r2SCAN+rVV10 shifted to the HSE06 gap gives PtPdS₄ in No. 12 a long-wavelength limit of the optical refractive index n_∞ of 3.67, an optical permittivity ε_opt of 13.5, an optical constant n at 589 nm of 4.92, a long-wavelength Δn of 0.652, a Δn at 589 nm of 2.020 and a direct absorption edge (α = 1 μm⁻¹) of 1.56 eV.
r²SCAN gives NbRhSrKO₆ in No. 43 a ΔH_f of -2.3 eV per atom.
r²SCAN predicts that BiTi₂Hf in No. 123 has an electron occupation of the 5d subshell per hafnium atom of 3.2, an occupied Hf 5d band centre relative to E_F of -1.21 eV, an electron occupation of the 3d subshell per titanium atom of 2.9, an occupied Ti 3d band centre relative to E_F of -1.12 eV, an electron occupation of the 6s subshell per bismuth atom of 1.6 and an occupied Bi 6s band centre relative to E_F of -11.76 eV.
r²SCAN predicts that Rh4InSb3 in Pm has a CIE L* of 77, an a* of 1, a color parameter b* of 4 and a colour coordinate C* (CIELAB) of 4.
r2SCAN+U gives UCuTl₂Br₈ in No. 10 an average electron effective mass of 2.20 m0.
r2SCAN+U gives CrGaFe₂O₆ in No. 33 a maximum magnetic moment on an individual atom of 3.85 μ_B, a volume magnetization μ_0M of 0.00 T and an E(lowest non-FM order) − E(FM) of -136 meV per magnetic atom.
r²SCAN predicts that Rh₅Ni₂Fe in No. 139 has a net magnetic moment μ of 0.9 μB/atom.
WC gives LaAuO₂ in No. 166 (remark: without LO-TO splitting) a maximum zone-center phonon frequency (no LO-TO splitting) of 630 1/cm.